Simulation summary

formula & symmetry & system & functional & adsorption energy of CO by HSE06 [eV] \\
\hline
Cs$_{2}$ZrSnTe$_{4}$ & P2/c, no. 13 & (10-1)-oriented surface, slab: large & the study of adsorption in HSE06 (starting from r²SCAN+rVV10's structures) & -0.66 \\